When Ag2SnGeBr6 [No. 146] is calculated with DFT-r2SCAN (remark: doubtful: this method may have relaxed the cell to another structure than the given one), the conventional cell volume (hexagonal axes) is 972.9 Å³ and the number of formula units Z is 3.